DFT results

compound  symmetry  case  functional  magnetic ions' share of the states at the poorer edge of the gap by DMFT, taken as 0 if there is no gap or a wide band sets it [%]
Sr7CoRh2  Cmc2_1  double counting: fixed, bands: pbesol, kelvin: 600  PBEsol+DMFT at 600 K with a fixed double counting  0.00
α-NiS  P63/mmc  double counting: fixed, kelvin: 600  PBEsol+DMFT at 600 K with a fixed double counting  0.00
MoMn2B4  Immm  j: 0.53, double counting: fixed, kelvin: 600  PBEsol+DMFT at 600 K with J = 0.53 eV and a fixed double counting  0.00
hexagonal Fe3Ge  -  double counting: fixed, kelvin: 600  r2SCAN+DMFT at 600 K with a fixed double counting  0.00